DFT results

Task: estimate the HSE result for Pt4Au (I4/m) (remark: doubtful: it relaxed to a cell whose proportions differ from the given one's by over 8%).
Answer: volume of the unit cell (10 atoms) 156.5 Å³

Task: estimate the r²SCAN result for CsBr2F (P2/m).
Answer: volume of the unit cell 542.2 Å³ and number of formula units Z 4

Q: What does r²SCAN give for TiNi (Pnma, orthorhombic)?
A: The volume of the unit cell is 106.9 Å³ and the number of atoms in the cell is 8.

Q: What does GGA-PBEsol give for ordered Mg0.5Hg0.5S (I-42d, tetragonal)?
A: The volume of the unit cell (16 atoms) is 381.6 Å³.